formula & space group & theory & result \\
\hline
Ca4Pt2N & I4/mmm & DFT (r2SCAN) & unit cell volume 317.9 Å³; number of formula units Z 2 \\
BaNiF$_6$ & No. 148 & CHGNet 0.3.0+D3(BJ) (machine-learned potential) & unit cell volume (hexagonal axes) 340.5 Å³; number of atoms in the cell 24; volume per atom 14.19 Å³ \\